Calculated properties

CsK2Te2 [P21/m] / r2SCAN+rVV10 / electronic density of states N(EF) with SO coupling 0.05 per eV per atom